Computed values

* Cr3 Sn1 (space group Pm-3n, #223): r2SCAN unit cell volume 107.6 Å³, number of atoms in the cell 8, volume per atom 13.45 Å³